Calculated properties

Crystal & Symmetry & Case & Functional & Remark & Result \\
\hline
NaPbSI & R3m & - & HSE06 & - & calculated lowest direct bandgap 3.06 eV; calculated fundamental gap including spin–orbit effects 2.37 eV; calculated Eg^dir (with SOC) 2.41 eV \\
Ti₂AlN(0001) contact on ZnAs₂(010) & - & - & r2SCAN+rVV10 with HSE06 band edges & this method failed a lab check: a barrier's change between two metals on one substrate & Schottky barrier Φn 0.467 eV; Schottky barrier Φp 0.413 eV \\
Li₃AuS₂ & Ibam & (011) slab, top layer half a plane of Li, then S & r²SCAN & - & surface energy σ 0.6 J/m^2 \\
NaRuBiSbO6 & R3 & -1.2% biaxial strain in the (0001) plane & r²SCAN & - & V/N 13 Å^3/atom \\
Ra4CmIr3O12 & C2/m & - & r²SCAN & - & total magnetization 0.00 μB per formula unit \\
amorphous Si69Al20Zr11 oxide & - & - & r2SCAN+rVV10 & a learned potential made the glass & volumetric mass density 2.633 g/cm³; elastic modulus 77.4 GPa; ⟨CN_cation⟩ 4.17; mean nearest-neighbour bond distance 1.707 Å; per-atom formation energy -3.05 eV/atom \\
Ga₄BiAs₃ & P4̄3m & - & r2SCAN+rVV10 & - & asymmetry parameter of the electric field gradient at As 0.00; magnitude of the As quadrupole coupling constant 24.8 MHz; position of the highest-frequency peak in the arsenic NQR spectrum 12.4 MHz \\
amorphous B₀.₂C₀.₆H₀.₂ (2.406 g/cc) & - & - & r2SCAN+rVV10 & a learned potential made the glass & elastic modulus 306 GPa; mean coordination number 3.68; mean nearest-neighbour bond distance 1.549 Å; per-atom formation energy 0.366 eV/atom; P 11 GPa \\
C16H10AgF6N4O2Sb & P-1 & - & r2SCAN+rVV10 & - & shortest Ag–N bond length 2.20 Å \\
hexagonal CdS(112̄0) with a GeS(100) overlayer & - & - & r2SCAN+rVV10 with HSE06 band edges & - & VBO (GeS − CdS) 1.08 eV; CBO (GeS − CdS) 0.58 eV \\
MnSiPO & Pmc2₁ & - & r²SCAN & - & hole eff. mass (a direction) 0.38 m0; hole eff. mass (c direction) 4.1 m0; hole effective mass along the b axis 4.5 m0 \\
ThIr₂Zn₂ & P4/mmm & - & r²SCAN & - & principal component of the electric field gradient at the thorium site 40.3 ×10²¹ V/m²; asymmetry parameter of the electric field gradient at Th 0.00; magnitude of the Th quadrupole coupling constant 3028 MHz; position of the highest-frequency peak in the thorium NQR spectrum 908 MHz; principal component of the electric field gradient at the zinc site 11.1 ×10²¹ V/m²; asymmetry parameter of the electric field gradient at Zn 0.41 \\